{"compound": "monoclinic Ce₂Br₅", "space_group": "P2₁/m, No. 11", "method": "r²SCAN+U", "cell volume V (Z = 2) [Å³]": 459.8}
{"compound": "orthorhombic RbAuSe", "space_group": "Cmcm, No. 63", "method": "DFT (PBE)", "cell volume (Z = 4) [Å³]": 426.2}
{"compound": "monoclinic La₁₂Co₅Rh", "space_group": "C2/m, No. 12", "method": "r²SCAN+rVV10", "cell volume V (Z = 2) [Å³]": 1086}
{"compound": "wurtzite indium(III) phosphide", "method": "DFT (PBE)", "cell volume [Å³]": 105.7, "number of atoms in the cell": 4}
{"compound": "orthorhombic NaGaSeS", "space_group": "Fmmm, No. 69", "method": "r²SCAN+rVV10", "unit cell volume [Å³]": 679.0, "number of atoms in the cell": 32}
{"compound": "tetragonal Cu₃SbSe₄", "space_group": "I4̄2m, No. 121", "method": "MS-PBEl", "conventional cell volume (Z = 2) [Å³]": 365.5}
{"compound": "Ga4AsSb3", "space_group": "R3m", "method": "PET-OMat-S (machine-learned potential)", "cell volume V (hexagonal axes) [Å³]": 1366, "number of atoms in the cell": 48}
{"compound": "monoclinic Pb₂SnSTeSe", "space_group": "C2, No. 5", "method": "HSE06 hybrid DFT", "cell volume V (12 atoms) [Å³]": 357.2, "volume per atom [Å³]": 29.77}
{"compound": "TiNbSi4", "space_group": "F222", "method": "HSE12s", "unit-cell volume [Å³]": 338.3, "number of formula units Z": 4}
{"compound": "hexagonal Sc₅Pt₂Au₃PbSn₂Bi₂", "space_group": "P6₃mc, No. 186", "method": "HSE06 hybrid DFT", "volume of the conventional unit cell [Å³]": 656.1, "number of formula units Z": 2, "volume per atom [Å³]": 21.87}
{"compound": "orthorhombic KYZnTe₃", "space_group": "Cmcm, No. 63", "method": "r²SCAN+rVV10", "unit cell volume (Z = 4) [Å³]": 777.6}
{"compound": "cubic ZrAuGa", "space_group": "F4̄3m, No. 216", "method": "DFT (PBEsol)", "unit cell volume [Å³]": 241.1, "number of formula units Z": 4}
{"compound": "tetragonal LiHfGe", "space_group": "I4/mmm, No. 139", "method": "r2SCAN meta-GGA", "cell volume V [Å³]": 207.1, "number of formula units Z": 4}
{"compound": "tetragonal NaLaSnS₄", "space_group": "P4₁22, No. 91", "method": "r2SCAN meta-GGA", "unit cell volume (28 atoms) [Å³]": 752.9}
{"compound": "MgPb3Sn2Te6", "space_group": "P3m1", "method": "DFT (PBEsol)", "unit cell volume (12 atoms) [Å³]": 376.6, "volume per atom [Å³]": 31.38}
{"compound": "ZnHg2S2Se", "space_group": "P1", "method": "DFT (PBE)", "cell volume (Z = 2) [Å³]": 310.8, "volume per atom [Å³]": 25.90}
{"compound": "rhombohedral In₇P₅As₂", "space_group": "R3m, No. 160", "method": "DFT (PBEsol)", "volume of the conventional unit cell (hexagonal axes, 42 atoms) [Å³]": 1099}
{"compound": "tetragonal Sr₂CaPBi", "space_group": "P4/mmm, No. 123", "method": "DFT (PBEsol)", "volume of the unit cell (Z = 1) [Å³]": 174.3}
{"compound": "Na2MnGeS4", "space_group": "I-4", "method": "DFT (PBEsol)", "volume of the conventional unit cell [Å³]": 365.5, "number of atoms in the cell": 16, "volume per atom [Å³]": 22.84}
{"compound": "orthorhombic CGeSi₃", "space_group": "Imm2, No. 44", "method": "PET-OMat-S (machine-learned potential)", "cell volume V (Z = 4) [Å³]": 323.5}
{"compound": "tetragonal ZnMnTe₂", "space_group": "P4̄m2, No. 115", "method": "r²SCAN+rVV10", "unit-cell volume (4 atoms) [Å³]": 117.7}
{"compound": "orthorhombic P₃N₅ (triphosphorus pentanitride)", "space_group": "Pnnm, No. 58", "method": "r2SCAN meta-GGA", "volume of the unit cell (Z = 4) [Å³]": 302.7}
{"compound": "tetragonal LiClO₄ (lithium perchlorate)", "space_group": "I4̄2m, No. 121", "method": "HSEsol", "unit cell volume (12 atoms) [Å³]": 146.5}
{"compound": "K2SrZn2S4", "space_group": "C2/m", "method": "DFT (PBEsol)", "unit cell volume (18 atoms) [Å³]": 446.2}
{"compound": "monoclinic VW₂CN₂", "space_group": "C2, No. 5", "method": "PET-OMAD-S (machine-learned potential)", "volume of the conventional unit cell [Å³]": 115.4, "number of atoms in the cell": 12}
{"compound": "cubic perovskite lanthanum orthoferrite", "method": "rVV10+U", "unit cell volume (Z = 1) [Å³]": 62.95, "volume per atom [Å³]": 12.59}
{"compound": "YPtCuSi2", "space_group": "P4/nmm", "method": "r2SCAN meta-GGA", "cell volume V [Å³]": 165.5, "number of atoms in the cell": 10}
{"compound": "monoclinic In₃BP₂Sb₂", "space_group": "Cm, No. 8", "method": "HSE06 hybrid DFT", "cell volume V [Å³]": 410.1, "number of atoms in the cell": 16, "volume per atom [Å³]": 25.63}
{"compound": "beta-zinc pyrovanadate", "method": "DFT (PBEsol)", "unit-cell volume (22 atoms) [Å³]": 264.6, "volume per atom [Å³]": 12.03}
{"compound": "C11b Cr₂Al", "method": "mBEEF", "volume of the conventional unit cell [Å³]": 72.71, "number of formula units Z": 2}
{"compound": "hexagonal MgMn₆AlGa₂As₃", "space_group": "P6̄m2, No. 187", "method": "DFT (PBE)", "conventional cell volume (Z = 1) [Å³]": 188.0, "volume per atom [Å³]": 14.46}
{"compound": "Pb2TeCl2", "space_group": "P-3m1", "method": "WC", "unit cell volume [Å³]": 151.3, "number of atoms in the cell": 5}